Computed values

At the r²SCAN+rVV10 level, WTe2 on PbI2 shows an adhesion energy of 11.65 meV/Å² and an interlayer distance of 3.872 Å.

According to r²SCAN+rVV10, 1L-PtS2/1L-PbI2 has an adhesion energy of 10.67 meV/Å² and an interlayer distance of 3.561 Å.

According to r²SCAN+rVV10, SnSe2 on MoSTe (remark: unreliable, as it has next to no gap) has an adhesion energy of 16.2 meV/Å² and an interlayer distance of 3.67 Å.

According to r²SCAN+rVV10, 1L-GeH/1L-SnS has an adhesion energy of 10.68 meV/Å², an interlayer distance of 2.59 Å and an interface dipole energy of -0.046 eV.

According to r²SCAN+rVV10, WSTe on MoTe2 has an adhesion energy of 17.6 meV/Å², an interlayer distance of 3.93 Å and an interface dipole energy of -0.0742 eV.

At the r²SCAN+rVV10 level, 1L-GaSe/1L-WTeS shows an adhesion energy of 14.9 meV/Å², an interlayer distance of 3.46 Å and an interface dipole energy of -0.0572 eV.

According to r²SCAN+rVV10, 1L-ScOBr/1L-Cu2WS4 has an adhesion energy of 9.59 meV/Å², an interlayer distance of 3.40 Å and an interface dipole energy of -0.0208 eV.